[DFT-HSE06] rhombohedral SrTi4(AsO4)6 (space group R-3): calculated smallest valence-to-conduction band separation at the same k-point = 4.92 eV, calculated energy gap including spin-orbit interaction = 4.88 eV
[DFT-r2SCAN] cubic Ba2RuNbO6 (space group Fm-3m): nearest-neighbour bond length d(Nb–O) = 2.00 Å, nearest-neighbour bond length d(Ru–O) = 2.05 Å, nearest-neighbour bond length d(Ba–O) = 2.86 Å
[DFT-r2SCAN] CoFe2Se4 (space group Cm): elastic constant C46 = 1.2 GPa
[DFT-r2SCAN] SmNiGe (space group Pnma): mean Bader atomic volume of samarium = 18.1 Å3, mean Bader atomic volume of nickel = 16.3 Å3, mean Bader atomic volume of germanium = 21.0 Å3
[DFT-r2SCAN] trigonal CdZn2Sb2 (space group P-3m1): E_f = 0.0 eV per atom
[r2SCAN+SOC] cubic Yb4Mg4Fe3H22 (space group P-43m), conduction-band electrons (remark: The undoped crystal's own electrons and holes change the coefficient by 10 μV/K or more up to 10²¹ per cm³ at 300 K, up to 10²¹ at 600 K and up to 10²¹ at 900 K, and the second set's often at heavier doping and lower temperature too. Those values hang on the gap, and on giving electrons and holes the same relaxation time. r2SCAN can close a real gap. HSE06 gives these bands a gap of 1.35 eV): S (600 K, doping 1e+18 cm⁻³) = -104 μV K⁻¹, S (600 K, doping 1e+19 cm⁻³) = -104 μV K⁻¹, S (600 K, doping 1e+20 cm⁻³) = -104 μV K⁻¹, S (600 K, doping 1e+21 cm⁻³) = -95 μV K⁻¹
[DFT-r2SCAN] rhombohedral Sn3Si4Ge7 (space group R3m), ordered R3m structure with 14% unlike-atom pairs: ΔE relative to the R3m ordered structure (29% unlike pairs) = -0.676 meV per atom
[r2SCAN+SOC] orthorhombic PdSnS (space group Pca2_1) (remark: The undoped crystal's own electrons and holes change the coefficient by 10 μV/K or more up to 10¹⁹ per cm³ at 300 K, up to 10²⁰ at 600 K and up to 10²⁰ at 900 K, and the second set's often at heavier doping and lower temperature too. Those values, of which some even have their sign reversed, hang on the gap, and on giving electrons and holes the same relaxation time. r2SCAN usually makes a gap too narrow. HSE06 gives these bands a gap of 0.33 eV): intrinsic a-axis conductivity per unit relaxation time (σa/τ) at room temperature = 0.11 ×10¹⁸ per Ω m s, intrinsic a-axis conductivity per unit relaxation time (σa/τ) at T = 600 K = 1.6 ×10¹⁸ per Ω m s, intrinsic a-axis conductivity per unit relaxation time (σa/τ) at T = 900 K = 5.1 ×10¹⁸ per Ω m s, conductivity-to-relaxation-time ratio (undoped, b direction, 300 K) = 0.13 ×10¹⁸ per Ω m s, conductivity-to-relaxation-time ratio (undoped, b direction, 600 K) = 2.1 ×10¹⁸ per Ω m s, conductivity-to-relaxation-time ratio (undoped, b direction, 900 K) = 7.1 ×10¹⁸ per Ω m s